{"formula": "K3Sc3PaS8", "sg": "R-3m", "xc": "r²SCAN+rVV10", "hole effective density of states (Nv) at room temperature [cm^-3]": 5.2e+20, "spacing between the uppermost valence band and the next one of like spin [eV]": 2.22, "magnitude of the VBM offset between spin channels [eV]": 2.15}
{"formula": "Hg4BeSe5", "sg": "I-4", "case": "Se_Hg defect, at the chemical potential limit most favorable to the defect", "xc": "r²SCAN+rVV10 with HSE06 band edges", "remark": "further charges may be stable", "formation energy ΔEf with the Fermi level at the center of the bandgap [eV]": 1.20}
{"formula": "Ca2LaNbO6", "sg": "I4/m", "xc": "DFT-r2SCAN", "E_f [eV/atom]": -3.16}
{"formula": "barium metaniobate", "sg": "Pbam", "xc": "DFT-r2SCAN", "magnitude of e²qQ/h at the Nb site [MHz]": 52.2, "highest Nb NQR frequency [MHz]": 8.16}
{"formula": "InGaSn", "sg": "I4mm", "xc": "DFT-r2SCAN", "CIE L*": 95, "colour parameter a*": 1, "yellowness (b*)": -1, "CIELAB chroma": 1}
{"formula": "Mg2HfZrRh2Ga2", "sg": "P-4m2", "case": "ordering with P-4m2 symmetry, 33% of pairs unlike", "xc": "PBEsol+DMFT", "largest long-lived d-shell local moment in the paramagnetic state [μB]": 0.037, "largest instantaneous d-shell magnetic moment [μB]": 1.196, "quasiparticle mass enhancement factor m*/mb": 1.035}
{"formula": "HgGa4As4S", "sg": "R3m", "xc": "DFT-r2SCAN", "lowest q = 0 optical phonon frequency ν_opt (minus sign if imaginary) [cm^-1]": 26.11, "directionally averaged lattice thermal conductivity κL at room temperature [W/(m·K)]": 5.990, "κL perpendicular to c at room temperature [W/(m·K)]": 8.045, "directionally averaged lattice thermal conductivity at room temperature without isotope scattering [W/(m·K)]": 6.076}
{"formula": "TlFeMo2O8", "sg": "Pnma", "xc": "r²SCAN+U", "bulk modulus [GPa]": 28}
{"formula": "ScRuIrAl", "sg": "F-43m", "xc": "DFT-r2SCAN", "volume-normalized absorption cross section of a small nanosphere in water (400–700 nm) [μm²/μm³]": 15, "volume-normalized absorption cross section of a small nanosphere in water (700–1350 nm) [μm²/μm³]": 9.9}
{"formula": "lutetium niobate", "sg": "C2/m", "case": "mobile electrons", "xc": "r²SCAN + spin-orbit coupling", "highest power factor normalised by the relaxation time at room temperature [×10¹⁰ W/(m K² s)]": 5.7, "highest power factor normalised by the relaxation time at 600 K [×10¹⁰ W/(m K² s)]": 14, "highest power factor normalised by the relaxation time at 900 K [×10¹⁰ W/(m K² s)]": 19}
{"formula": "Cr2PdTe6", "sg": "P-31m", "case": "external pressure of 4 GPa", "xc": "OFR2", "net magnetic moment μ [μB/atom]": 0.56}
{"formula": "RbO(011) covered by NaCl(100)", "xc": "r²SCAN+rVV10 with HSE06 band edges", "valence band offset Ev(NaCl) − Ev(RbO) [eV]": -3.97, "conduction band offset Ec(NaCl) − Ec(RbO) [eV]": -0.780}